Crystal & Space group & Theory & Remark & Result \\
\hline
Ni$_{5}$HfO$_{4}$(BO$_{3}$)$_{2}$ & Pnma & r2SCAN+U & - & total magnetic moment 0.00 μB per formula unit \\
La$_{3}$VO$_{6}$ & P$\bar{6}$2m & LDA+U & another spin order may be lower & total spin moment 2.0 μB per formula unit \\
LiNiI$_{3}$ & R3c & r²SCAN & - & magnetic moment 0.00 μB/formula unit \\
Th$_{3}$N$_{4}$ (thorium(IV) nitride) & R$\bar{3}$m & HSE06 & - & net magnetic moment per formula unit 0.00 μB \\
Rb2CdNiF6 & Fm-3m & PBEsol+U+SOC & not the ground state & net magnetic moment per formula unit 2.00 μB \\
C$_{3}$O$_{6}$N$_{8}$ & P2$_{1}$2$_{1}$2 & r2SCAN+rVV10 & - & total magnetic moment per formula unit 0.00 μB \\
V$_{2}$OF$_{5}$ & P4cc & r2SCAN+rVV10 & - & magnetic moment 1.00 μB/formula unit \\
CuMnCrS$_{4}$ & Imma & r²SCAN & - & total spin moment 6.00 μB/formula unit \\
SrMn(AsO4)2 & P-3 & r2SCAN+U & - & total magnetic moment per formula unit 0.00 μB \\
Rb$_{2}$Ge$_{3}$O$_{7}$ & R$\bar{3}$ & HSE06 & - & magnetic moment per formula unit 0.00 μB \\
CsMnMo2O8 & P-1 & PBE+U & - & magnetic moment per formula unit 0.00 μB \\
Sc$_{2}$Co & I4/mcm & optB86b-vdW & - & magnetic moment per formula unit 0.00 μB \\
ReTeSe & P$\bar{1}$ & r²SCAN & - & total magnetic moment 0.00 μB/formula unit \\
LuFe2SiC & Cmcm & r²SCAN & - & net magnetic moment per formula unit 0.00 μB \\
NaLaNb$_{2}$O$_{7}$ & I$\bar{4}$m2 & r²SCAN & - & total magnetic moment 0.00 μB per formula unit \\
PdPt$_{4}$Ga$_{12}$ & P$\bar{3}$m1 & r²SCAN & - & magnetic moment 0.00 μB/formula unit \\